revPBE predicts that AlBN2 (space group R-3m, #166) has a harmonic mean of the directional hole effective masses of 0.682 m_e.

Measurements on CdS (P63mc) find a hole mass of 0.8 m_e (300 K). GLLB-SC predicts that zinc-blende cadmium(II) sulfide (space group F-43m, #216) has a harmonic mean of the directional hole effective masses of 0.380 m_e.

WC predicts that ringwoodite (dimagnesium silicate) (uniaxial [001] strain of +0.8%) (remark: doubtful) has a harmonic mean of the directional hole effective masses of 5.234 m_e.

DFT-r2SCAN predicts that SnSi3O8 (space group P2/m) (+0.75% uniaxial strain along [001]) has a harmonic mean of the directional hole effective masses of 1.359 m_e, a total energy per atom referenced to zero strain of 0.380 meV per atom and a uniaxial tensile stress (negative in compression) of 2.115 GPa.

When unstrained ZnO (P63mc) is measured, the hole mass is 0.59 m_e (overall value). DFT-PBE gives B3 zinc monoxide (+1% equibiaxial strain in (001)) a harmonic mean of the directional hole effective masses of 0.367 m_e.

DFT-r2SCAN gives ScInN2 (space group R-3m) a harmonic mean of the directional hole effective masses of 0.423 m_e.

DFT-PBEsol predicts that Hf3O8Zr (space group P1, #1) (remark: doubtful) has a harmonic mean of the directional hole effective masses of 2.638 m_e.

DFT-PBE predicts that Ag3CuI4 (space group R-3m) (remark: doubtful: the gap is so narrow that the bands may be inverted) has a harmonic mean of the directional hole effective masses of 0.653 m_e.

DFT (LDA) predicts that Ga4SSe2Te (space group P3m1, #156) has a harmonic mean of the directional hole effective masses of 0.285 m_e.

r²SCAN+rVV10 gives ScInAlN3 (space group P3m1) (remark: doubtful) a harmonic mean of the directional hole effective masses of 0.704 m_e.

Experiment gives unstrained CdTe (zincblende, F-43m) a hole mass of 0.75 m_e (300 K). PBEsol+D3 predicts that zinc-blende CdTe (space group F-43m) (-1% biaxial strain in the (110) plane) has a harmonic mean of the directional hole effective masses of 0.132 m_e.

DFT-PBEsol predicts that AlAsB2P2 (space group I-4m2, #119) has a harmonic mean of the directional hole effective masses of 0.279 m_e, a G_H of 88.40 GPa, a Young's modulus (Voigt–Reuss–Hill average) of 214.2 GPa, an elastic constant C11 of 254.2 GPa and an elastic constant C12 of 31.65 GPa.